DFT results

Q: What does PBE give for Sr2ZrMnO6 (space group P4/mmm) (remark: not the ground state)?
A: The conventional cell volume (Z = 1) is 130.6 Å³.

Task: estimate the PBEsol result for NbSnZr (space group I4/mmm).
Answer: conventional cell volume 247.5 Å³ and number of formula units Z 4

Q: What does r²SCAN+rVV10 give for SrCu2Ga3 (space group Cmcm)?
A: The unit cell volume (24 atoms) is 422.6 Å³.

Q: What does r2SCAN give for As3PrZn3 (space group P63/mmc)?
A: The unit cell volume (Z = 2) is 311.2 Å³.

Task: estimate the PBE+rVV10L result for BiSbTe3 (space group R3m).
Answer: volume of the unit cell (hexagonal axes) 505.2 Å³ and number of formula units Z 3

Task: estimate the r²SCANh result for LiTaSF4 (space group Imm2).
Answer: unit cell volume (14 atoms) 227.1 Å³

Q: What does PET-MAD-S 1.6 (machine-learned potential) give for C2HfSi (space group Pmc21)?
A: The unit cell volume (Z = 2) is 101.7 Å³.

Q: What does r2SCAN give for Be4Ga2Ge2Si3Th5 (space group P3m1)?
A: The unit-cell volume (32 atoms) is 644.5 Å³.

Task: estimate the PBEsol result for AsFr8Hg2P3 (space group Pm) (remark: doubtful: it relaxed to a cell whose proportions differ from the given one's by over 8%).
Answer: unit cell volume 635.8 Å³ and number of formula units Z 1

Q: What does r²SCAN+D3(BJ) give for CsAuSe (space group Cmcm)?
A: The unit-cell volume (Z = 4) is 425.2 Å³.

Task: estimate the PBE result for Al3As7Ga2In2 (space group I-4m2).
Answer: unit cell volume 718.6 Å³ and number of atoms in the cell 28

Q: What does r²SCAN+rVV10 give for AsCd3Cl3 (space group Pnma)?
A: The volume of the conventional unit cell is 747.9 Å³ and the number of atoms in the cell is 28.

Task: estimate the vdW-DF-cx result for HoPt3 (space group Pm-3m).
Answer: cell volume (4 atoms) 66.76 Å³ and volume per atom 16.69 Å³

Q: What does r2SCAN give for alabandite (MnS)?
A: The unit-cell volume is 138.0 Å³ and the number of formula units Z is 4.

Q: What does HSE12s give for Ag5CdSr (space group I-4m2)?
A: The volume of the conventional unit cell is 303.7 Å³, the number of atoms in the cell is 14 and the volume per atom is 21.70 Å³.

Q: What does r2SCAN give for In4Mg3Zr (space group I4/mmm)?
A: The unit cell volume (Z = 2) is 352.3 Å³.

Task: estimate the PET-OMAD-S+D3(BJ) (machine-learned potential) result for Cu3TaSe4 (space group P-43m).
Answer: unit cell volume (8 atoms) 163.1 Å³ and volume per atom 20.38 Å³

Task: estimate the PBEsol result for O6SnTeZn (space group P312).
Answer: volume of the conventional unit cell 105.6 Å³ and number of formula units Z 1

Task: estimate the r²SCAN+U result for F16La16Ni7O24V (space group P1).
Answer: unit cell volume 870.4 Å³, number of formula units Z 1 and volume per atom 13.60 Å³

Task: estimate the SevenNet-0 (machine-learned potential) result for Cl6CsRbSn (space group F-43m).
Answer: volume of the unit cell (Z = 4) 1202 Å³ and volume per atom 33.40 Å³

Q: What does PET-OMAD-S (machine-learned potential) give for Al2As3Ga (space group Cmc21)?
A: The unit-cell volume (Z = 4) is 548.6 Å³.

Task: estimate the EAM (force field) result for TiMo3 (space group Fm-3m).
Answer: conventional cell volume (Z = 4) 256.7 Å³

Task: estimate the PBEsol result for BaCoRhSiSn (space group Imm2).
Answer: conventional cell volume (10 atoms) 208.8 Å³ and volume per atom 20.88 Å³

Q: What does PBE give for La3O6Sc (space group Amm2)?
A: The unit-cell volume (Z = 2) is 318.2 Å³.

Task: estimate the vdW-DF3-opt2 result for CdCl8Sr3 (space group R-3m).
Answer: unit-cell volume (hexagonal axes) 957.2 Å³, number of atoms in the cell 36 and volume per atom 26.59 Å³

Q: What does OFR2 give for A15 Nb3Sn (space group Pm-3n)?
A: The volume of the conventional unit cell is 146.4 Å³ and the number of atoms in the cell is 8.

Q: What does OFR2 give for Pt5SbSc (space group P4/mmm)?
A: The cell volume is 119.7 Å³ and the number of atoms in the cell is 7.

Task: estimate the revTPSS result for Nb5W3 (space group R32).
Answer: volume of the conventional unit cell (hexagonal axes, 24 atoms) 416.4 Å³

Task: estimate the r2SCAN result for CaSn3Sr5 (space group P3m1).
Answer: cell volume V 374.8 Å³ and number of formula units Z 1

Task: estimate the r2SCAN result for Sr9Mo7O24 (space group R-3).
Answer: cell volume V (hexagonal axes, 120 atoms) 1572 Å³

Task: estimate the r2SCAN result for CeNi4Cd (space group F-43m).
Answer: unit cell volume 343.9 Å³, number of formula units Z 4 and volume per atom 14.33 Å³

Q: What does optB86b-vdW give for AlS3Si (space group R-3)?
A: The unit cell volume (hexagonal axes, Z = 6) is 578.4 Å³ and the volume per atom is 19.28 Å³.